PBEsol+DMFT predicts that Ru$_2$MoNb$_3$ (P4/mmm, No. 123) has an electronic heat capacity coefficient γ of 13.668 mJ/(mol K²). r²SCAN gives Ru$_{15}$Sr$_{16}$O$_{48}$ (P$\bar{1}$, No. 2) an energy above hull of 12 meV/atom, a cohesive energy of 5.34 eV/atom, a states at Fermi level of 0.18 per eV per atom, an unenhanced Sommerfeld coefficient of 34.0 mJ/(mol K²) and a density of 6.31 g/cm³.